DFT results

formula & symmetry & system & method & remark & largest single-site spin moment (m_max) [μ_B] \\
\hline
cubic ReTl2Cl6 (111) surface & Fm-3m, #225 & 22.5 Å film & BLYP & not the ground state & 2.099 \\